Simulation summary

SrGe2O5 (No. 2), at T = 300 K | r2SCAN | phonon frequency below which 50% of the heat is carried 67 1/cm | phonon frequency below which 90% of the heat is carried 247 1/cm
NbRu2Ge (No. 139) | r2SCAN | calculated band-gap energy 0.0 eV
BeCdHgSe3 (Cm) | PET-MAD-S 1.6 (machine-learned potential) | E_form -0.6 eV/atom
Ce6B2C3Br3 (No. 10) | r2SCAN | real part ε1 of the complex permittivity for 633 nm light 4.9 | imaginary relative permittivity (2nk) at 633 nm 7.3
ordered MnSn0.5Ge0.5 (No. 107) | r²SCAN-L | calculated band-gap energy 0.0 eV
MgAgAs-type PtTiGe, temperature: 300 | r2SCAN | lattice thermal conductivity along [001] at 300 K obtained by solving the BTE with r2SCAN force constants 27.16 W/m-K | κL(isotopically pure)/κL(natural) − 1 (r2SCAN, 300 K) 3.5 %
PaMg3Rb2F12 (No. 166) | r2SCAN | absolute local spin moment on Pa including SOC 0.76 Bohr magnetons | spin contribution to the total magnetic moment with SOC 0.92 μB per formula unit
a-Y0.65Zr0.19Hf0.1Ta0.06O1.7 | r²SCAN+rVV10 (remark: a learned potential made the glass) | material density 5.89 g/cm³
In2Au3Ag6 (No. 12) | r2SCAN | plasma frequency 7.31 eV | RMS Fermi velocity 11.8 ×10⁵ m/s | ρλ 11.2 ×10⁻¹⁶ Ω m² | minimum plasma frequency 6.66 eV | largest principal plasma frequency 7.85 eV | ρλ product along the best axis 9.81 ×10⁻¹⁶ Ω m²
AuRhMg2 (No. 123) | PBEsol with spin–orbit coupling | a-axis resistivity at 300 K 7.8 μΩ-cm | resistivity parallel to c at 300 K 7.2 μΩ-cm
UTl2Li2S4 (No. 12) | r2SCAN | electron effective mass m* 2.60 m_e
pyrochlore Mo2Gd2O7, u: 3.8, j: 0.0, double counting: following, bands: r2scan, kelvin: 600 | r²SCAN+DMFT at 600 K with U = 3.8 eV and J = 0 eV | magnetic-ion share of the DMFT DOS at the gap edge where that share is smaller (0 if gapless or if a wide band sets the gap) 0.00 %